DFT (r2SCAN) gives C1 Cr1 Fe1 Ga1 (P-3m1) a volume of 11.3 Å³ per atom. r2SCAN+U+rVV10 gives Tl3Cd2MnCl9 (P-3m1) a volume of 26.4 Å³ per atom.